r2SCAN+D3(BJ) run on TiSe2 [P63mc], -0.8% biaxial strain in the (0001) plane finished: density of states within about 0.2 eV of the Fermi energy = 0.278 states/eV per atom, strain energy = 1.339 meV atom⁻¹, mean in-plane normal stress in the tension-positive convention = -1.222 GPa
r2SCAN meta-GGA run on Ca₃YRh₈ intermetallic [R3m, No. 160] finished: spectral position of the reflectivity minimum = 420 nm, dip reflectivity R_dip = 54 %
r2SCAN meta-GGA run on Y2PtAl3 [R-3m] finished: ρ_ph(300 K) in the ab plane = 26.57 μΩ-cm, ρ_ph(300 K) along c = 19.10 μΩ-cm, total EPC strength λ = 0.327, 300 K electron mean free path = 7.058 nm
r2SCAN with spin–orbit coupling run on marcasite-type osmium ditelluride, positive charge carriers (holes) (remark: The undoped crystal's own electrons and holes change the coefficient by 10 μV/K or more up to 10¹⁹ per cm³ at 900 K, and the second set's often at heavier doping and lower temperature too. Those values hang on the gap, and on giving electrons and holes the same relaxation time. r2SCAN usually makes a gap too narrow. HSE06 gives these bands a gap of 1.07 eV) finished: maximum S²σ/τ at 300 K = 14 ×10¹⁰ W/(m K² s), maximum S²σ/τ at 600 K = 39 ×10¹⁰ W/(m K² s), maximum S²σ/τ at 900 K = 63 ×10¹⁰ W/(m K² s)